Simulation summary

HfZrMo₄N₆ (space group #156) was studied in MACE-MPA-0 (machine-learned potential), where its cell volume equals 130.2 Å³ and its number of formula units Z equals 1.
Within DFT-PBEsol, LiNdSe₂ (space group #166) is found to have a cell volume (hexagonal axes, 12 atoms) of 281.0 Å³.